PdPt$_{12}$Sn$_{3}$ (P4/mmm, No. 123) by r²SCAN => real part of the relative permittivity at 633 nm -1.8, ε″(633 nm) 27
TaPtTe$_{5}$ (Cmcm, No. 63) by r2SCAN+rVV10 => real part of the relative permittivity at 633 nm 4.4, ε″(633 nm) 12
Ca$_{4}$ScSn$_{3}$ (I4/mcm, No. 140) by r²SCAN => real part of the relative permittivity at 633 nm 11, ε″(633 nm) 18
Rb$_{2}$UPuSe$_{6}$ (Fm$\bar{3}$m, No. 225) by r2SCAN+rVV10 => real part of the relative permittivity at 633 nm 4.2, ε″(633 nm) 3.7
Y$_{4}$FeGa$_{12}$ (Im$\bar{3}$m, No. 229) by r²SCAN => real part of the relative permittivity at 633 nm -5.2, ε″(633 nm) 28
Pd6SbAs2 (C2/m) by r²SCAN => real part of the relative permittivity at 633 nm -7.5, ε″(633 nm) 20
TiMoB$_{2}$ (Pmc2$_{1}$, No. 26) by r²SCAN => real part of the relative permittivity at 633 nm 3.4, ε″(633 nm) 25
MnRhAl$_{2}$ (P4/mmm, No. 123) by r²SCAN => real part of the relative permittivity at 633 nm -0.71, ε″(633 nm) 14
Zr$_{2}$Ni$_{2}$Si$_{3}$ (Cmcm, No. 63) by r²SCAN => real part of the relative permittivity at 633 nm 3.7, ε″(633 nm) 23
Y5Ru2Sb (I4/mcm) by r²SCAN => real part of the relative permittivity at 633 nm 0.24, ε″(633 nm) 20
SrMg$_{11}$Rh (C2/m, No. 12) by r²SCAN => real part of the relative permittivity at 633 nm -15, ε″(633 nm) 14
FeRh3Zn2 (P4/mmm) by r²SCAN => real part of the relative permittivity at 633 nm -0.34, ε″(633 nm) 23